Calculated properties

compound, space group, method, result
Ru7B3, P63mc, r2SCAN meta-GGA, unit-cell volume 226.6 Å³; number of formula units Z 2
RePt2Au2, #164, r2SCAN meta-GGA, unit-cell volume (Z = 1) 80.00 Å³; volume per atom 16.00 Å³
Sr4La2AlInO2, #139, vdW-DF-C09, unit-cell volume 523.2 Å³; number of atoms in the cell 20; volume per atom 26.16 Å³
Cu5AgAu2, Pbam, r2SCAN meta-GGA, unit-cell volume 220.2 Å³; number of formula units Z 2
CaMn2Sb2, #99, r2SCAN meta-GGA, unit-cell volume 142.7 Å³; number of formula units Z 1
Zr2NbVN4, #1, DFT (PBEsol), unit-cell volume (8 atoms) 86.43 Å³; volume per atom 10.80 Å³
CsIrP, #129, r2SCAN+rVV10, unit-cell volume 185.2 Å³; number of atoms in the cell 6
KLi2DyI6, R3, r2SCAN+rVV10, "unit-cell volume (hexagonal axes, Z = 3) 1114 Å³"